Calculated properties

Compound; Symmetry; Method; Remark; Bulk/shear modulus ratio; Longitudinal wave velocity [km s⁻¹]; Transverse acoustic velocity [km s⁻¹]; Average sound velocity [km s⁻¹]; T_Debye [K]; Minimum phonon thermal conductivity [W/mK]
NaCl-type rhodium monohydride; -; r2SCAN meta-GGA; metallic, and in good metals electrons carry most of the heat; 2.67; 5.84; 2.92; 3.27; 485; 1.6
LiZnN (lithium zinc nitride); F4̄3m, no. 216; r2SCAN meta-GGA; -; 1.35; 7.16; 4.37; 4.83; 676; 2.0